Calculated properties

According to PW91, AgCuHg in Imma has a unit cell volume of 207.8 Å³, a number of atoms in the cell of 12 and a volume per atom of 17.32 Å³.